Computed values

tetragonal Al2GeO2 in I4/mmm by MACE-MPA-0 (machine-learned potential) => volume of the conventional unit cell 142.3 Å³, number of formula units Z 2
tetragonal LaYSbN2 in I4mm by vdW-DF2 => volume of the conventional unit cell 238.1 Å³, number of formula units Z 2, volume per atom 23.81 Å³
L12 TaCo3 in Pm-3m by DFT (LDA) => volume of the conventional unit cell (Z = 1) 44.70 Å³
orthorhombic intermetallic Ra2Ag2Pb in Immm by r²SCAN+rVV10 => volume of the conventional unit cell 331.7 Å³, number of atoms in the cell 10
triclinic lanthanum nickel oxide LaNiO4 in P-1 by DFT-r2SCAN => volume of the conventional unit cell (6 atoms) 76.81 Å³
Ta2WMo2 in I4mm by r²SCAN+SOC => volume of the conventional unit cell (10 atoms) 164.7 Å³
monoclinic intermetallic Mo7Ni3 in C2/m by DFT-PBEsol => volume of the conventional unit cell 276.1 Å³, number of formula units Z 2, volume per atom 13.80 Å³
CdScGaSe2Te2 in C2 by MACE-MPA-0 (machine-learned potential) => volume of the conventional unit cell (14 atoms) 457.2 Å³